Simulation summary

Formula	Space group	System	Method	Remark	Result
amorphous Si–B–La–O (22.7 at.% Si, 9.2 at.% B, 3.5 at.% La and 64.5 at.% O)	-	-	r2SCAN+rVV10	a learned potential made the glass	harmonic heat capacity at 500 K 0.855 J/g·K; harmonic heat capacity at 600 K 0.914 J/g·K
triclinic C10H6N2O4	P-1	missing H atom, crystallographic site 2i, (x, y, z) = (0.07, 0.11, 0.45)	r2SCAN+rVV10 with HSE06 band edges	-	E_ZPL (electron capture, initial charge +1) 2.09 eV; relaxation energy for electron capture in charge state +1 0.21 eV; average phonon energy for electron capture in charge state +1 125 meV; classical barrier height Eb for radiationless electron capture at defect charge +1 4.11 eV; PL peak position for radiative electron capture by the +1 charge state 1.88 eV; emission linewidth at 300 K for electron capture by the +1 charge state 0.39 eV
orthorhombic CS2	Cmce	-	HSE06+D3	-	wavenumber of the lowest-lying optical phonon at the Brillouin zone centre (negative if imaginary) 26.50 cm^-1
orthorhombic intermetallic Ni6RhPt5	Immm	-	r2SCAN meta-GGA	-	ωp 6.02 eV; root-mean-square Fermi velocity 4.16 ×10⁵ m/s; resistivity–mean free path product (ρλ) 6.96 ×10⁻¹⁶ Ω m²; min. plasma freq. 5.58 eV; plasma frequency along the direction where it is highest 6.35 eV; figure of merit ρλ along the optimal transport axis 6.54 ×10⁻¹⁶ Ω m²